VMoSe2Te2 (space group P3m1) by PBEsol+DMFT -> electronic heat capacity coefficient 19.626 mJ/(mol K²)
PdGaTe4 (space group P-1, no. 2) by PBEsol+DMFT -> electronic heat capacity coefficient 7.728 mJ/(mol K²)
GdNiGe (space group P6_3/mmc, no. 194) by PBEsol+DMFT -> electronic heat capacity coefficient 7.137 mJ/(mol K²)
WIrCoCu (space group F-43m) by PBEsol+DMFT -> electronic heat capacity coefficient 20.408 mJ/(mol K²)